1. Pt₇PdCo (Fmm2): DFT (PBEsol) unit-cell volume 523.6 Å³, number of atoms in the cell 36, volume per atom 14.54 Å³
2. AuSr₂P (Fm3̄m): r2SCAN+rVV10 unit-cell volume 416.2 Å³, number of atoms in the cell 16
3. Ni₅Co₄Fe₂Mn (Pmmm): MACE-MPA-0 (machine-learned potential) unit-cell volume (12 atoms) 135.2 Å³
4. Ta₄Eu₅O₁₅ (P3̄m1): r2SCAN meta-GGA unit-cell volume 315.8 Å³, number of formula units Z 1, volume per atom 13.16 Å³
5. SrIrGe3 (Fmm2): r2SCAN meta-GGA unit-cell volume (Z = 4) 404.9 Å³
6. InCdSbS (R3m): DFT (PBEsol) unit-cell volume (hexagonal axes) 357.0 Å³, number of formula units Z 3
7. ReMo₄S₈Se₂ (Cm): rVV10 unit-cell volume (30 atoms) 569.4 Å³, volume per atom 18.98 Å³
8. ZrZnCe₂O₆ (Fm3̄m): LDA+U unit-cell volume (Z = 4) 504.5 Å³
9. SrThBr6 (Pmma): rVV10 unit-cell volume 486.3 Å³, number of atoms in the cell 16
10. SnGa₂CdO₆ (P3̄m1): r2SCAN+D3(BJ) unit-cell volume (Z = 1) 120.7 Å³
11. Al₂GaN₃ (P3̄m1): SevenNet-l3i5 (machine-learned potential) unit-cell volume 106.1 Å³, number of atoms in the cell 12
12. CuAu₂ (P6₃/mmc): PET-OMat-S (machine-learned potential) unit-cell volume 96.74 Å³, number of formula units Z 2, volume per atom 16.12 Å³
13. GaNi₂Nb (P4/mmm): SevenNet-0 (machine-learned potential) unit-cell volume (4 atoms) 52.67 Å³
14. TaHf₃C₄ (Pmmm): DFT-LDA unit-cell volume 93.11 Å³, number of atoms in the cell 8
15. AuCuLi₂O₄ (Fmmm): r2SCAN meta-GGA unit-cell volume 361.6 Å³, number of formula units Z 4
16. W₂VTa (Fm3̄m): PET-MAD-S 1.6 (machine-learned potential) unit-cell volume 252.9 Å³, number of formula units Z 4
17. Zr₂GeO₆ (Immm): DFT (PBEsol) unit-cell volume 185.7 Å³, number of formula units Z 2
18. Mg₂SiO₄ (P3̄m1): MS2 unit-cell volume 145.2 Å³, number of formula units Z 2
19. WNiZnO₆ (P4₂nm): r2SCAN+U unit-cell volume 182.2 Å³, number of formula units Z 2
20. HfTiGe2O8 (I-4): DFT-LDA unit-cell volume 231.0 Å³, number of atoms in the cell 24
21. W2C3 (P63/mmc): r2SCAN+D3(BJ) unit-cell volume 95.80 Å³, number of formula units Z 2, volume per atom 9.580 Å³
22. GePb5C2 (P3m1): TM unit-cell volume (8 atoms) 202.1 Å³
23. Zn2SeS (P-4m2): rSCAN unit-cell volume 83.72 Å³, number of atoms in the cell 4
24. Sc2InGaS6 (P-3m1): MACE-MPA-0+D3(BJ) (machine-learned potential) unit-cell volume 220.2 Å³, number of formula units Z 1
25. B3 MgS: DFT (PBEsol) unit-cell volume 180.3 Å³, number of formula units Z 4
26. Al₆GaInP₈ (Cm): r2SCAN meta-GGA unit-cell volume 673.9 Å³, number of formula units Z 2
27. Cs₂IF (P4/nmm): r2SCAN meta-GGA unit-cell volume 339.0 Å³, number of formula units Z 2, volume per atom 42.37 Å³
28. Y2Sb (I4/mmm): r2SCAN+rVV10 unit-cell volume 334.4 Å³, number of formula units Z 4, volume per atom 27.87 Å³
29. Cs₄UO₁₁C₃ (C2/c): r2SCAN meta-GGA unit-cell volume 1447 Å³, number of formula units Z 4, volume per atom 19.04 Å³
30. Nb₇BaO₉ (P4/mmm): DFT (PBEsol) unit-cell volume (Z = 1) 215.5 Å³
31. Ag₄BaAs₂ (R3̄m): OFR2 unit-cell volume (hexagonal axes) 450.5 Å³, number of formula units Z 3
32. BeSiP2 (I-42d): r2SCAN+rVV10 unit-cell volume 265.6 Å³, number of formula units Z 4